Simulation summary

With r²SCAN with HSE06 band edges, we obtain for a zinc antisite on the vanadium site in brannerite-type V2ZnO6 (under the most favorable growth conditions for the defect) a formation energy E_f of the defect with charge 0 for a Fermi level at the top of the valence band of 4.31 eV, a formation energy E_f of the defect with charge -2 for a Fermi level at the top of the valence band of 8.45 eV and a formation energy E_f of the defect with charge -3 for a Fermi level at the top of the valence band of 10.59 eV.
With r2SCAN, we obtain for AgAl11O17 in Cmcm a silver 4d occupation number per atom of 10, an occupied Ag 4d band center relative to the valence band maximum of -0.97 eV, an aluminum 3p occupation number per atom of 0.7, an occupied Al 3p band center relative to the valence band maximum of -4.17 eV, an oxygen 2p occupation number per atom of 5.2 and an occupied O 2p band center relative to the valence band maximum of -3.07 eV.
With r²SCAN+U, we obtain for Ra2Cu2AmNbO8 in P4/mmm a copper 3d occupation number per atom of 9.3, a band center ε_3d − EF of occupied Cu states of -4.52 eV, an americium 6d occupation number per atom of 1.3, a band center ε_6d − EF of occupied Am states of -4.46 eV, an americium 5f occupation number per atom of 6.2 and a band center ε_5f − EF of occupied Am states of -0.80 eV.
Calculations on GaMgSc2N in P4/mmm with r2SCAN yield a V/N of 16 Å³ per atom.
With r2SCAN, we obtain for Ni2FeTa in P4/mmm a reflection dip wavelength λ_dip of 470 nm and a dip reflectivity R_dip of 56 %.
Calculations on PbPdLa in P-6m2 with PET-OMAD-S (machine-learned potential) yield a GH of 11.61 GPa, a Young's modulus E in the Hill approximation of 33.04 GPa, an elastic stiffness constant C11 of 113.0 GPa, an elastic stiffness constant C12 of 108.0 GPa, an elastic stiffness constant C13 of 46.44 GPa and an elastic stiffness constant C33 of 71.12 GPa.
Calculations on the (110) surface of Ir2GaAl in P4/mmm with PBEsol yield a work function of 5.1 eV.
Calculations on Rh6Zn5Ge in Cmmm with r2SCAN yield a ρλ along the worst axis of 11.4 ×10⁻¹⁶ Ω m².